Simulation summary

At the r²SCAN+rVV10 level, silicon monotelluride (SiTe) (R3m) (temperature: 300) shows a fractional four-phonon contribution to the inverse lifetime of heat-carrying phonons at 300 K from Boltzmann transport theory at the r2SCAN level of 10.4 % and a Λ at κ_cum/κL = 0.5 (r2SCAN phonon BTE, 300 K) of 28.3 nm.
According to r²SCAN, MgMnTe2 (I-42d) (temperature: 300) has a fractional four-phonon contribution to the inverse lifetime of heat-carrying phonons at 300 K from Boltzmann transport theory at the r2SCAN level of 27.0 % and a Λ at κ_cum/κL = 0.5 (r2SCAN phonon BTE, 300 K) of 301.1 nm.
According to r²SCAN+rVV10, diphosphorus trisulfide (P2S3) (P2_1/c) (temperature: 300) has a fractional four-phonon contribution to the inverse lifetime of heat-carrying phonons at 300 K from Boltzmann transport theory at the r2SCAN level of 8.0 % and a Λ at κ_cum/κL = 0.5 (r2SCAN phonon BTE, 300 K) of 10.0 nm.
At the r²SCAN level, Gd3PS3 (Pm-3m) (temperature: 300) shows a fractional four-phonon contribution to the inverse lifetime of heat-carrying phonons at 300 K from Boltzmann transport theory at the r2SCAN level of 8.4 % and a Λ at κ_cum/κL = 0.5 (r2SCAN phonon BTE, 300 K) of 70.2 nm.